Simulation summary

[r2SCAN meta-GGA] Sr2LaTaO6 in C2/m: average electron effective mass = 0.88 m_0
[r2SCAN meta-GGA] orthorhombic intermetallic Ti4CrMoCo2 in Pmma, 2/2 superlattice: magnetic moment = 0.28 Bohr magnetons per atom
[r2SCAN meta-GGA] Sr4MgRh3O12 in Im-3m: imaginary part of the dielectric constant due to interband transitions at 3 eV = 3.1, imaginary part of the dielectric constant due to interband transitions at 5 eV = 4.4
[r²SCAN+rVV10] trigonal Sb3Te2S in P-3m1: average Bader volume of Sb = 27.0 Å3, average Bader volume of Te = 38.1 Å3, average Bader volume of S = 24.6 Å3
[r2SCAN meta-GGA] MgNiP in P-6m2: unit-cell parameter a = 3.729 Å, unit cell dimension c = 3.680 Å, mass density = 4.270 g/cm3, mean NN distance = 2.379 Å
[r2SCAN meta-GGA] rhombohedral AgAsO3 in R-3: ε∞ = 4.42, phonon contribution to the static permittivity = 7.40, real part of the refractive index = 2.10, refractive index anisotropy (Δn) = 0.014, sub-bandgap reflectance = 0.126, electronic polarisability = 7.58 Å³ per formula unit
[r2SCAN meta-GGA] monoclinic Na2Gd2MgSi4O12F2 in P2_1/c: rms vibrational amplitude of Na in the a direction at 298 K = 0.138 Å, rms displacement u_rms of Na along [010] at T = 298 K = 0.144 Å, rms displacement of Na along c at 298 K = 0.138 Å, rms vibrational amplitude of Gd in the a direction at 298 K = 0.070 Å, rms displacement u_rms of Gd along [010] at T = 298 K = 0.067 Å, rms displacement of Gd along c at 298 K = 0.070 Å
[r²SCAN+rVV10] hexagonal Ba2Cu2SbP in P-6m2: nearest-neighbour Cu–P distance = 2.53 Å, nearest-neighbour Cu–Sb distance = 2.53 Å, nearest-neighbour Ba–Cu distance = 3.36 Å